First-principles data

r2SCAN+rVV10 with HSE06 band edges predicts that Ba on Cd's site in CaAl2Si2-type BaCd2As2 (P-3m1) (in the growth that favours it most) has an E_form (E_F at midgap) of 1.65 eV.
r2SCAN with HSE06 band edges gives a phosphorus-site vacancy in CoP3 (#204) (defect formation energy minimized over growth conditions) (remark: further charges may be stable) an E_form (E_F at midgap) of 2.56 eV.
r2SCAN with HSE06 band edges predicts that the oxygen self-interstitial in La4Bi2O9 (#1) (defect formation energy minimized over growth conditions) (remark: further charges may be stable) has an E_form (E_F at midgap) of -1.15 eV.
r2SCAN with HSE06 band edges predicts that a hydrogen interstitial defect in SrGeTeO6 (#149) (defect formation energy minimized over growth conditions) has an E_form (E_F at midgap) of 0.22 eV.
r2SCAN with HSE06 band edges predicts that a hydrogen interstitial defect in apatite-type Ba5V3O12F (defect formation energy minimized over growth conditions) has an E_form (E_F at midgap) of 0.93 eV.
r2SCAN with HSE06 band edges predicts that an indium-on-zinc antisite in ZnInAlO4 (#63) (defect formation energy minimized over growth conditions) has an E_form (E_F at midgap) of -0.45 eV.
r2SCAN with HSE06 band edges predicts that strontium-site thulium in SrSc2F8 (#12) (defect formation energy minimized over growth conditions) (remark: further charges may be stable) has an E_form (E_F at midgap) of -1.51 eV.
r2SCAN with HSE06 band edges gives a silicon-on-germanium antisite in Zn2GeSiN4 (#82) (equilibrated with the crystal's decomposition phases) an E_form (E_F at midgap) of -0.04 eV.
r2SCAN with HSE06 band edges predicts that a copper interstitial defect in alpha-quartz SiO2 (defect formation energy minimized over growth conditions) has an E_form (E_F at midgap) of 2.29 eV.
r2SCAN with HSE06 band edges predicts that sulfur-site fluorine in wurtzstannite Cu2CdGeS4 (2a site, fractional coordinates 0, 0.35, 0.9, growth limit where the defect forms most readily) has an E_form (E_F at midgap) of 1.22 eV.
r2SCAN+rVV10 with HSE06 band edges gives a tellurium-on-gallium antisite in chalcopyrite CuGaTe2 (defect formation energy minimized over growth conditions) an E_form (E_F at midgap) of 1.61 eV.
r2SCAN with HSE06 band edges gives oxygen-site carbon in beta-SnB4O7 (4b lattice site, (x, y, z) = (0.22, 0.87, 0.27), growth limit where this defect forms most easily) (remark: further charges may be stable) an E_form (E_F at midgap) of 3.42 eV.